DFT results

According to HSEsol, SnZnS2 [No. 12] has a volume of the unit cell (16 atoms) of 320.9 Å³ and a volume per atom of 20.06 Å³.
At the DFT-PBE level, cesium aluminate [No. 227] shows a volume of the unit cell of 552.6 Å³ and a number of formula units Z of 8.